Fe2MoTiAs4 [Pm] (cell parameters taken from CrMoFe2As4) was studied in PBEsol+DMFT, where its Sommerfeld coefficient γ equals 62.072 mJ/(mol K²).

Within r2SCAN, rock salt titanium nitride (TiN) is found to have a ΔE_hull of 0.0 meV/atom, an E_coh per atom of 6.68 eV/atom, an electronic density of states at the Fermi level N(EF) of 0.41 per eV per atom, a γ_bare of 1.92 mJ/(mol K²) and a crystal density of 5.42 g/cm^3. In experiments on TiN (Fm-3m), the cohesive energy is 6.7 eV per atom (rock-salt), the Sommerfeld coefficient is 3.3 mJ/(mol K²) (B1, low-temperature specific heat) and the density is 5.4 g/cm³ (cubic (fcc)).

SrCaN4 [C2] was studied in r2SCAN, where its vibrational entropy at 100 K equals 34.8 J/(mol K), its vibrational entropy at 200 K equals 92.4 J/(mol K), its vibrational entropy at 298 K equals 136.8 J/(mol K), its vibrational entropy at 600 K equals 226.2 J/(mol K) and its vibrational entropy at 1000 K equals 298.2 J/(mol K).

Within PBEsol+DMFT, ZnCuPd3 (110) [Cmcm] (slab thickness = 7.9 Å) (remark: doubtful: differences from other cells or methods may come from unequal k-meshes, smearings or other settings) is found to have a Sommerfeld coefficient γ of 4.830 mJ/(mol K²).

Within r2SCAN, GaNi16Ca2 [R3m] is found to have a ΔE_hull of 29 meV/atom, an E_coh per atom of 4.37 eV/atom, an electronic density of states at the Fermi level N(EF) of 1.02 per eV per atom, a γ_bare of 45.6 mJ/(mol K²) and a crystal density of 7.63 g/cm^3.

RhNb3 [Fm-3m] was studied in PBEsol, where its lowest optical phonon frequency at Γ (imaginary shown as negative) equals 172.3 cm⁻¹, its mean linear thermal expansivity at 300 K equals 6.790 10⁻⁶/K, its Grüneisen γ(300 K) equals 1.806, its heat capacity at constant pressure (300 K) equals 96.96 J/(mol K) and its absolute entropy at 298.15 K equals 127.24 J/(mol K).

Zn2Ru2Y4BC [Pmma] (superlattice with 2/2 periodicity) was studied in PBEsol+DMFT, where its Sommerfeld coefficient γ equals 14.12 mJ/(mol K²).

CoYC2 [Amm2] was studied in PET-OMAD-S (machine-learned potential), where its lowest optical phonon frequency at Γ (imaginary shown as negative) equals 194.4 cm⁻¹, its mean linear thermal expansivity at 300 K equals 4.206 10⁻⁶/K, its Grüneisen γ(300 K) equals 0.786, its heat capacity at constant pressure (300 K) equals 73.76 J/(mol K) and its absolute entropy at 298.15 K equals 75.72 J/(mol K).

CsNp(PO4)2 [P-3] was studied in r2SCAN, where its vibrational entropy at 50 K equals 43 J/(mol K), its vibrational entropy at 100 K equals 102 J/(mol K), its vibrational entropy at 200 K equals 199 J/(mol K), its vibrational entropy at 298 K equals 275 J/(mol K), its vibrational entropy at 600 K equals 442 J/(mol K) and its vibrational entropy at 1000 K equals 583 J/(mol K).

Cu2SrO3 [Cmmm] was studied in r2SCAN, where its vibrational entropy at 50 K equals 9.6 J/(mol K), its vibrational entropy at 100 K equals 37.8 J/(mol K), its vibrational entropy at 200 K equals 95.4 J/(mol K), its vibrational entropy at 298 K equals 141.6 J/(mol K), its vibrational entropy at 600 K equals 235.8 J/(mol K) and its vibrational entropy at 1000 K equals 309.6 J/(mol K).

Within r2SCAN, Pt4ScCa2Si3 [P-4m2] is found to have a ΔE_hull of 71 meV/atom, an E_coh per atom of 5.57 eV/atom, an electronic density of states at the Fermi level N(EF) of 0.43 per eV per atom, a γ_bare of 10.2 mJ/(mol K²), a crystal density of 8.96 g/cm^3 and a formation energy with SOC of -1.057 eV/atom.

Within PBEsol+DMFT, Rh2CaSrO2 [P-4m2] (superlattice with 1/1 periodicity) is found to have a Sommerfeld coefficient γ of 26.718 mJ/(mol K²).